First-principles data

ordered MnGe0.5Si0.5 in P21 | r2SCAN | density 6.92 g/cc | energy above the convex hull of competing phases 112 meV atom⁻¹ | cohesive energy per atom 3.92 eV atom⁻¹ | density of states at the Fermi level 0.35 per eV per atom
SnY3N2 in P63/mmc | the Boltzmann equation for a metal (on r2SCAN's electron-phonon coupling, with PBEsol's spin-orbit correction) | electronic mean free path ℓ at T = 300 K from r²SCAN, with any spin–orbit coupling correction included 10.4 nm | phonon-limited electrical resistivity at 300 K 27.57 μΩ cm | line resistivity at 8 nm linewidth and 300 K (square cross-section, r2SCAN with any spin-orbit coupling correction) 35.2 μΩ cm | Drude relaxation time at 300 K (r2SCAN, with any spin-orbit correction) 14.2 fs | resistivity anisotropy ρ_max/ρ_min (r2SCAN, with any spin-orbit correction) 7.94 | phonon-limited resistivity at 300 K along the most conductive direction (r2SCAN, with any spin-orbit correction) 19.54 μΩ cm
ZnCuPd3 in Cmcm | r2SCAN | imaginary dielectric function ε2 (interband only) at 3 eV 10 | imaginary dielectric function ε2 (interband only) at 5 eV 5.6
arsenic(V) chloride (AsCl5) in P63/mmc, constrained to the SbCl5 lattice | PBE0 | calculated VBM–CBM gap 3.64 eV
CeLa2P3 in P-3m1 | HSE06 | calculated VBM–CBM gap 0.00 eV
InKFr2As2 in Ibam | r2SCAN+rVV10 | K 3p electron count per atom (filled states) 6.0 | centre of gravity of the occupied K 3p states with respect to the top of the valence band -14.50 eV | In 5s electron count per atom (filled states) 1.1 | centre of gravity of the occupied In 5s states with respect to the top of the valence band -5.15 eV | In 5p electron count per atom (filled states) 1.8 | As 4s electron count per atom (filled states) 1.7
ZnAg2GeTe4 in I-4 | HSE06 + SOC | thermoelectric power of the undoped crystal at 600 K with density-of-states scattering -324 uV/K | thermoelectric power of the undoped crystal at 900 K with density-of-states scattering -151 uV/K
WZr7Hf8O32 in P1 | HSE06 | calculated VBM–CBM gap 2.77 eV
CuAgBaS2 in Cmme | r2SCAN | b-axis hole effective mass 0.58 m0 | effective hole mass parallel to a 0.63 m0 | c-axis hole effective mass 1.6 m0
AuZr2C in Cmcm | r2SCAN | imaginary dielectric function ε2 (interband only) at 3 eV 12 | imaginary dielectric function ε2 (interband only) at 5 eV 9.3
Re(0001)/CeO2(111) interface | r2SCAN+rVV10 (remark: this method failed a lab check: a work of adhesion's change between two substrates) | interface separation energy 2.03 J m-2 | W_adh (upper limit 2 × metal surface energy) 2.03 J m-2 | contact angle 111 °
fluorite-type barium dichloride | r2SCAN+rVV10 | centroid of the Ba-projected phonon DOS 86 cm-1 | centroid of the Cl-projected phonon DOS 145 cm-1
Rh2FeSb in I4/mmm | r2SCAN | Rh 4d contribution to N(EF) in states per eV per Rh atom 0.38 | Fe 3d contribution to N(EF) in states per eV per Fe atom 0.87 | Sb 5s contribution to N(EF) in states per eV per Sb atom 0.028 | Sb 5p contribution to N(EF) in states per eV per Sb atom 0.18
La2Rh2Ga in Immm | r2SCAN | stiffness matrix element C44 11.1 GPa | stiffness matrix element C55 13.9 GPa | stiffness matrix element C66 21.6 GPa
Ga2Li2GeS6 in Fdd2 | r2SCAN | electron DOS effective mass 2.5 m0 | effective density of states at the conduction band edge at 300 K 9.7e+19 per cm³ | energy separation between the two lowest conduction bands 0.14 eV | effective mass of a hole (m*h) 1.5 m0 | valence band DOS mass 1.4 m0 | NV (300 K) 4.2e+19 per cm³
discandium trisulfide (Sc2S3) in C2/m, (131) slab, Sc2S3-terminated, with Sc2S3 beneath | r2SCAN | specific surface energy 0.56 J m-2
FeTi2(PO4)3 in R-3c | r2SCAN+U | first-order pressure coefficient of the electronic gap -0.3 meV/GPa | calculated volumetric deformation potential of the energy gap 0.05 eV | calculated volume deformation potential of the minimum direct band gap -0.13 eV | logarithmic volume derivative of the magnetic moment 0.11 | modulus of hydrostatic compression 143 GPa
K3HoTm2S6 in C2/m | r2SCAN+rVV10 | formation energy -2.21 eV atom⁻¹
BaLa3LuSi3O13 in P63 | r2SCAN | formation energy -3.53 eV atom⁻¹
Hg2MgS3 in Imm2 | r2SCAN+rVV10 | ω_max 376 cm-1 | ωLO,max at Γ 376 cm-1 | mean vibrational frequency 182 cm-1 | TD derived from the average phonon frequency 349 K | largest phonon band gap 35 cm-1 | vibrational energy at 0 K 33.8 meV atom⁻¹
Al2LaC2 in P-3m1 | r2SCAN | spectral position of the reflectivity minimum 620 nm | reflectivity at the dip wavelength 27 %
NaLuSe2O8 in C2/m | r2SCAN shifted to the HSE06 gap | refractive index at 589 nm for light polarized at 14° to a 1.68 | refractive index n along [010] at λ = 589 nm 1.68 | principal refractive index at 589 nm (axis inclined 15° to c) 1.71
Cu2SiTe3 in Cm, Cm order | PET-MAD-S 1.6 (machine-learned potential) | bulk modulus K 55 GPa
C12H16Br2CuN2O3 in P-1 | r2SCAN+rVV10 | N 2p electron count per atom (filled states) 3.6 | centre of gravity of the occupied N 2p states with respect to the top of the valence band -5.42 eV | H 1s electron count per atom (filled states) 0.6 | centre of gravity of the occupied H 1s states with respect to the top of the valence band -6.20 eV | Cu 3d electron count per atom (filled states) 9.3 | centre of gravity of the occupied Cu 3d states with respect to the top of the valence band -2.10 eV